First-principles data

At the vdW-DF3-opt2 level, rock-salt AgCl (Fm3̄m) shows a cell volume V (Z = 4) of 167.4 Å³.
At the DFT-r2SCAN level, SiPCl (P3m1) shows a volume of the conventional unit cell of 70.89 Å³ and a number of atoms in the cell of 3.
According to DFT-r2SCAN, Ga₃VO₇ (R3m) has a unit cell volume (hexagonal axes) of 391.7 Å³ and a number of formula units Z of 3.
At the DFT-r2SCAN level, Mo3RuIrPt (Amm2) shows a unit-cell volume of 356.9 Å³ and a number of formula units Z of 4.
According to DFT-r2SCAN, Mg2HgSe3 (Cc) has a volume of the conventional unit cell (24 atoms) of 654.7 Å³.
At the DFT-r2SCAN level, KPt₄P (P1̄) shows a unit cell volume of 307.6 Å³ and a number of atoms in the cell of 12.
At the DFT-r2SCAN level, Li₃HgN (Pm3̄m) shows a unit cell volume (5 atoms) of 66.15 Å³.
According to DFT-HSE06, MoSTe (F-43m) has a unit cell volume of 1069 Å³ and a number of formula units Z of 16.
At the DFT-HSE06 level, Pd₂AgSn (Fm3̄m) shows a volume of the conventional unit cell (16 atoms) of 267.5 Å³.
According to DFT-r2SCAN, Sr₂BiNbO₆ (I4/m) has a conventional cell volume (20 atoms) of 296.3 Å³ and a volume per atom of 14.82 Å³.
According to PET-OMat-S+D3(BJ) (machine-learned potential), In₃GaSe₄I₄ (P1) has a volume of the conventional unit cell of 397.5 Å³ and a number of formula units Z of 1.
According to PET-OMat-S (machine-learned potential), VNi (P4/mmm) has a cell volume V of 23.71 Å³ and a number of atoms in the cell of 2.
According to DFT-HSE06, half-Heusler MgPtSb (F4̄3m) has a unit cell volume of 247.5 Å³, a number of atoms in the cell of 12 and a volume per atom of 20.62 Å³.
According to DFT (LDA), WPI (P-6m2) has a cell volume (Z = 2) of 117.6 Å³.
At the DFT-PBEsol level, WSiC₂ (P3m1) shows a unit cell volume of 137.5 Å³ and a number of atoms in the cell of 12.
According to DFT (LDA), MgTe (P3̄m1) has a cell volume V (4 atoms) of 125.2 Å³.